We ran DFT-r2SCAN on Sc2GeS [R-3m] and found that its average interband ε₂ between 800 and 2500 nm is 16.
We ran DFT-r2SCAN on ZnAgHf<sub>2</sub> [P4mm] and found that its average interband ε₂ between 800 and 2500 nm is 34.
When InPt<sub>6</sub>Mg [P4/mmm] is calculated with DFT-r2SCAN, the average interband ε₂ between 800 and 2500 nm is 34.
We ran DFT-r2SCAN on PdPt6Zn5 [Immm] and found that its average interband ε₂ between 800 and 2500 nm is 33.
We ran DFT-r2SCAN on Mo<sub>6</sub>ScS<sub>8</sub> [R-3] and found that its average interband ε₂ between 800 and 2500 nm is 6.0.
We ran DFT-r2SCAN on AgPdLaGe<sub>2</sub> [I-4m2] and found that its average interband ε₂ between 800 and 2500 nm is 18.
When NiMoSrP<sub>2</sub> [I-4m2] is calculated with DFT-r2SCAN, the average interband ε₂ between 800 and 2500 nm is 18.
We ran DFT-r2SCAN on AlTc<sub>2</sub> [I4/mmm] and found that its average interband ε₂ between 800 and 2500 nm is 12.
We ran DFT-r2SCAN on HfRuRhZn [Pmmm] and found that its average interband ε₂ between 800 and 2500 nm is 28.
We ran DFT-r2SCAN on Hf<sub>3</sub>MgN<sub>4</sub> [Pm-3m] and found that its average interband ε₂ between 800 and 2500 nm is 0.36.
When Hf<sub>3</sub>SiC<sub>2</sub> [P6<sub>3</sub>/mmc] is calculated with DFT-r2SCAN, the average interband ε₂ between 800 and 2500 nm is 17.
When Sn<sub>2</sub>Cu<sub>2</sub>Y [C2/m] is calculated with DFT-r2SCAN, the average interband ε₂ between 800 and 2500 nm is 22.
We ran DFT-r2SCAN on Ca2Cu2Si3 [Cmcm] and found that its average interband ε₂ between 800 and 2500 nm is 15.
When Al<sub>3</sub>Zn<sub>2</sub>Ca [P6/mmm] is calculated with DFT-r2SCAN, the average interband ε₂ between 800 and 2500 nm is 40.
When YWB3 [P21/m] is calculated with DFT-r2SCAN, the average interband ε₂ between 800 and 2500 nm is 31.
We ran DFT-r2SCAN on VFe4Ga [Cmmm] and found that its average interband ε₂ between 800 and 2500 nm is 33.